Formula	experiment	Method	Remark	Result
tetragonal ZnSnP2(110)/orthorhombic Ag2SO4(011)	-	r²SCAN+rVV10 with HSE06 band edges	-	valence band offset E_v(ZnSnP2) − E_v(Ag2SO4) 1.54 eV; conduction band offset E_c(ZnSnP2) − E_c(Ag2SO4) 0.09 eV
half-Heusler ZrCoBi(110)/cubic ZrO2(110)	-	r²SCAN+rVV10 with HSE06 band edges	-	valence band offset E_v(ZrCoBi) − E_v(ZrO2) 3.52 eV; conduction band offset E_c(ZrCoBi) − E_c(ZrO2) -0.18 eV
cubic MnS(100)/orthorhombic Ca2Si(001)	-	r²SCAN+rVV10 with HSE06 band edges	-	valence band offset E_v(MnS) − E_v(Ca2Si) -1.68 eV; conduction band offset E_c(MnS) − E_c(Ca2Si) 0.47 eV
Fd-3m Si(100) on Fd-3m Ge(110), fit 4	the interface of Si with Ge: valence band offset = 0.228 eV (in size, 298 K, n-Ge on p-Si heterojunction, capacitance-voltage), conduction band offset = 0.26 eV (in size, capacitance-voltage)	r²SCAN+rVV10 with HSE06 band edges	-	valence band offset E_v(Si) − E_v(Ge) -0.573 eV; conduction band offset E_c(Si) − E_c(Ge) -0.128 eV
F-43m BeTe(110) on P-4m2 InGaP2(100) [zincblende (110)], fit 3	-	HSE06	this method missed its lab check	valence band offset E_v(BeTe) − E_v(InGaP2) 0.11 eV; conduction band offset E_c(BeTe) − E_c(InGaP2) 0.70 eV
rhombohedral GeTe(11-20)/cubic LiCl(100)	-	r²SCAN+rVV10 with HSE06 band edges	-	valence band offset E_v(GeTe) − E_v(LiCl) 3.34 eV; conduction band offset E_c(GeTe) − E_c(LiCl) -3.85 eV
orthorhombic RuSb2(010)/trigonal BaMg2As2(10-11)	-	r²SCAN+rVV10 with HSE06 band edges	-	valence band offset E_v(RuSb2) − E_v(BaMg2As2) 0.25 eV; conduction band offset E_c(RuSb2) − E_c(BaMg2As2) -0.81 eV
Fm-3m Li2S(111) on R-3m Sr2NBr(0001)	-	r²SCAN+rVV10 with HSE06 band edges	-	valence band offset E_v(Li2S) − E_v(Sr2NBr) 0.64 eV; conduction band offset E_c(Li2S) − E_c(Sr2NBr) 2.09 eV